{"compound": "Ti2NbBi", "space_group": "P4/mmm, #123", "method": "r²SCAN", "unscreened intraband plasma energy [eV]": 3.83, "smallest principal Drude plasma energy ħω_p [eV]": 3.42, "energy of the lowest-lying plasmon [eV]": 17.56, "fraction of incident sunlight absorbed by an opaque specimen [%]": 43, "luminous transmittance T_lum for a 10 nm thin film [%]": 18, "width of the energy range where the principal components of Re ε differ in sign [eV]": 0.00}
{"compound": "Ni5IrGa6", "space_group": "C2/m, #12", "method": "r²SCAN", "unscreened intraband plasma energy [eV]": 5.09, "smallest principal Drude plasma energy ħω_p [eV]": 4.64, "energy of the lowest-lying plasmon [eV]": 18.58, "negative of the ratio of the real to the imaginary part of the permittivity at 633 nm": 0.04, "fraction of incident sunlight absorbed by an opaque specimen [%]": 40, "luminous transmittance T_lum for a 10 nm thin film [%]": 36}
{"compound": "ScIrAu2", "space_group": "P4/mmm", "method": "r²SCAN", "unscreened intraband plasma energy [eV]": 3.08, "smallest principal Drude plasma energy ħω_p [eV]": 2.66, "energy of the lowest-lying plasmon [eV]": 11.68, "fraction of incident sunlight absorbed by an opaque specimen [%]": 40, "luminous transmittance T_lum for a 10 nm thin film [%]": 10, "width of the energy range where the principal components of Re ε differ in sign [eV]": 0.00}
{"compound": "Y2Ni2Al", "space_group": "Immm, #71", "method": "r²SCAN", "unscreened intraband plasma energy [eV]": 3.91, "smallest principal Drude plasma energy ħω_p [eV]": 2.73, "energy of the lowest-lying plasmon [eV]": 13.96, "negative of the ratio of the real to the imaginary part of the permittivity at 633 nm": 0.16, "fraction of incident sunlight absorbed by an opaque specimen [%]": 39, "luminous transmittance T_lum for a 10 nm thin film [%]": 27}
{"compound": "Ti2Pd8Sb", "space_group": "C2/m, #12", "method": "r²SCAN", "unscreened intraband plasma energy [eV]": 3.13, "smallest principal Drude plasma energy ħω_p [eV]": 2.52, "fraction of incident sunlight absorbed by an opaque specimen [%]": 39, "luminous transmittance T_lum for a 10 nm thin film [%]": 18, "width of the energy range where the principal components of Re ε differ in sign [eV]": 0.00, "interband ε2 averaged over 800–2500 nm": 49}
{"compound": "Sr2Ni3", "space_group": "Cmce, #64", "method": "r²SCAN", "unscreened intraband plasma energy [eV]": 2.53, "smallest principal Drude plasma energy ħω_p [eV]": 1.77, "energy of the lowest-lying plasmon [eV]": 8.79, "negative of the ratio of the real to the imaginary part of the permittivity at 633 nm": 0.01, "fraction of incident sunlight absorbed by an opaque specimen [%]": 47, "luminous transmittance T_lum for a 10 nm thin film [%]": 28}
{"compound": "Ca2ZrRh4As3", "space_group": "P-4m2, #115", "method": "r²SCAN", "unscreened intraband plasma energy [eV]": 2.66, "smallest principal Drude plasma energy ħω_p [eV]": 2.40, "energy of the lowest-lying plasmon [eV]": 16.38, "fraction of incident sunlight absorbed by an opaque specimen [%]": 51, "luminous transmittance T_lum for a 10 nm thin film [%]": 29, "width of the energy range where the principal components of Re ε differ in sign [eV]": 0.00}
{"compound": "Cu2MgTe3", "space_group": "P2_1/m, #11", "method": "r2SCAN+rVV10", "unscreened intraband plasma energy [eV]": 4.34, "smallest principal Drude plasma energy ħω_p [eV]": 0.65, "energy of the lowest-lying plasmon [eV]": 2.62, "optical transparency window width ΔE above the plasmon [eV]": 0.00, "fraction of incident sunlight absorbed by an opaque specimen [%]": 57}
{"compound": "HfIrAl", "space_group": "Pnma, #62", "method": "r²SCAN", "unscreened intraband plasma energy [eV]": 3.50, "smallest principal Drude plasma energy ħω_p [eV]": 2.89, "energy of the lowest-lying plasmon [eV]": 19.01, "fraction of incident sunlight absorbed by an opaque specimen [%]": 45, "luminous transmittance T_lum for a 10 nm thin film [%]": 26, "width of the energy range where the principal components of Re ε differ in sign [eV]": 0.00}
{"compound": "Mg3AgSn2", "space_group": "P4/mmm, #123", "method": "r²SCAN", "unscreened intraband plasma energy [eV]": 8.66, "smallest principal Drude plasma energy ħω_p [eV]": 7.57, "energy of the lowest-lying plasmon [eV]": 12.15, "negative of the ratio of the real to the imaginary part of the permittivity at 633 nm": 1.5, "fraction of incident sunlight absorbed by an opaque specimen [%]": 16, "luminous transmittance T_lum for a 10 nm thin film [%]": 22}
{"compound": "MnCoRh4Ga2", "space_group": "P4/mmm, #123", "method": "r²SCAN", "unscreened intraband plasma energy [eV]": 4.07, "smallest principal Drude plasma energy ħω_p [eV]": 3.98, "energy of the lowest-lying plasmon [eV]": 14.63, "fraction of incident sunlight absorbed by an opaque specimen [%]": 45, "luminous transmittance T_lum for a 10 nm thin film [%]": 19, "width of the energy range where the principal components of Re ε differ in sign [eV]": 0.00}
{"compound": "La3Au2Ga3", "space_group": "Cmcm, #63", "method": "r²SCAN", "unscreened intraband plasma energy [eV]": 2.54, "smallest principal Drude plasma energy ħω_p [eV]": 1.96, "energy of the lowest-lying plasmon [eV]": 12.57, "negative of the ratio of the real to the imaginary part of the permittivity at 633 nm": 0.04, "fraction of incident sunlight absorbed by an opaque specimen [%]": 44, "luminous transmittance T_lum for a 10 nm thin film [%]": 29}
{"compound": "Ta2Pd5Pt5", "space_group": "C2/m", "method": "r²SCAN", "unscreened intraband plasma energy [eV]": 2.93, "smallest principal Drude plasma energy ħω_p [eV]": 2.70, "fraction of incident sunlight absorbed by an opaque specimen [%]": 38, "luminous transmittance T_lum for a 10 nm thin film [%]": 14, "width of the energy range where the principal components of Re ε differ in sign [eV]": 0.00, "interband ε2 averaged over 800–2500 nm": 51}
{"compound": "CrFe", "space_group": "Cmme, #67", "method": "r²SCAN", "unscreened intraband plasma energy [eV]": 4.61, "smallest principal Drude plasma energy ħω_p [eV]": 1.80, "energy of the lowest-lying plasmon [eV]": 10.31, "negative of the ratio of the real to the imaginary part of the permittivity at 633 nm": 0.01, "fraction of incident sunlight absorbed by an opaque specimen [%]": 34, "luminous transmittance T_lum for a 10 nm thin film [%]": 13}
{"compound": "CaU3P4", "space_group": "Cmmm", "method": "r²SCAN", "unscreened intraband plasma energy [eV]": 2.25, "smallest principal Drude plasma energy ħω_p [eV]": 2.12, "energy of the lowest-lying plasmon [eV]": 16.71, "fraction of incident sunlight absorbed by an opaque specimen [%]": 63, "luminous transmittance T_lum for a 10 nm thin film [%]": 45, "width of the energy range where the principal components of Re ε differ in sign [eV]": 0.00}
{"compound": "Ti2TaPb", "space_group": "P4/mmm, #123", "method": "r²SCAN", "unscreened intraband plasma energy [eV]": 3.89, "smallest principal Drude plasma energy ħω_p [eV]": 3.80, "energy of the lowest-lying plasmon [eV]": 17.14, "fraction of incident sunlight absorbed by an opaque specimen [%]": 45, "luminous transmittance T_lum for a 10 nm thin film [%]": 21, "width of the energy range where the principal components of Re ε differ in sign [eV]": 0.00}
{"compound": "HfNi3Zn9", "space_group": "C2/m, #12", "method": "r²SCAN", "unscreened intraband plasma energy [eV]": 3.82, "smallest principal Drude plasma energy ħω_p [eV]": 3.50, "energy of the lowest-lying plasmon [eV]": 13.47, "negative of the ratio of the real to the imaginary part of the permittivity at 633 nm": 0.28, "fraction of incident sunlight absorbed by an opaque specimen [%]": 35, "luminous transmittance T_lum for a 10 nm thin film [%]": 27}
{"compound": "Y2VNi9", "space_group": "P4/mmm", "method": "r²SCAN", "unscreened intraband plasma energy [eV]": 2.70, "smallest principal Drude plasma energy ħω_p [eV]": 2.53, "energy of the lowest-lying plasmon [eV]": 14.46, "fraction of incident sunlight absorbed by an opaque specimen [%]": 39, "luminous transmittance T_lum for a 10 nm thin film [%]": 12, "width of the energy range where the principal components of Re ε differ in sign [eV]": 0.00}
{"compound": "Y3Ni4Al2", "space_group": "C2/m", "method": "r²SCAN", "unscreened intraband plasma energy [eV]": 3.67, "smallest principal Drude plasma energy ħω_p [eV]": 2.69, "energy of the lowest-lying plasmon [eV]": 13.91, "negative of the ratio of the real to the imaginary part of the permittivity at 633 nm": 0.23, "fraction of incident sunlight absorbed by an opaque specimen [%]": 38, "luminous transmittance T_lum for a 10 nm thin film [%]": 28}
{"compound": "Sc4MgCu2Au", "space_group": "R-3m", "method": "r²SCAN", "unscreened intraband plasma energy [eV]": 3.77, "smallest principal Drude plasma energy ħω_p [eV]": 3.39, "energy of the lowest-lying plasmon [eV]": 12.68, "negative of the ratio of the real to the imaginary part of the permittivity at 633 nm": 0.12, "fraction of incident sunlight absorbed by an opaque specimen [%]": 43, "luminous transmittance T_lum for a 10 nm thin film [%]": 37}
{"compound": "PaHSeI", "space_group": "R3m", "method": "r2SCAN+rVV10", "unscreened intraband plasma energy [eV]": 0.70, "smallest principal Drude plasma energy ħω_p [eV]": 0.41, "energy of the lowest-lying plasmon [eV]": 17.65, "fraction of incident sunlight absorbed by an opaque specimen [%]": 77, "luminous transmittance T_lum for a 10 nm thin film [%]": 81, "width of the energy range where the principal components of Re ε differ in sign [eV]": 0.00}
{"compound": "Nb3Pd2Cu", "space_group": "P4/mmm, #123", "method": "r²SCAN", "unscreened intraband plasma energy [eV]": 5.93, "smallest principal Drude plasma energy ħω_p [eV]": 4.94, "energy of the lowest-lying plasmon [eV]": 12.85, "negative of the ratio of the real to the imaginary part of the permittivity at 633 nm": 0.69, "fraction of incident sunlight absorbed by an opaque specimen [%]": 32, "luminous transmittance T_lum for a 10 nm thin film [%]": 25}
{"compound": "La2Pt2Sn", "space_group": "P4/mbm", "method": "r²SCAN", "unscreened intraband plasma energy [eV]": 3.84, "smallest principal Drude plasma energy ħω_p [eV]": 3.43, "energy of the lowest-lying plasmon [eV]": 12.71, "fraction of incident sunlight absorbed by an opaque specimen [%]": 44, "luminous transmittance T_lum for a 10 nm thin film [%]": 32, "width of the energy range where the principal components of Re ε differ in sign [eV]": 0.00}
{"compound": "Ca2Ni3PdAs4", "space_group": "P-4m2, #115", "method": "r²SCAN", "unscreened intraband plasma energy [eV]": 3.87, "smallest principal Drude plasma energy ħω_p [eV]": 3.34, "energy of the lowest-lying plasmon [eV]": 16.04, "negative of the ratio of the real to the imaginary part of the permittivity at 633 nm": 0.69, "fraction of incident sunlight absorbed by an opaque specimen [%]": 41, "luminous transmittance T_lum for a 10 nm thin film [%]": 47}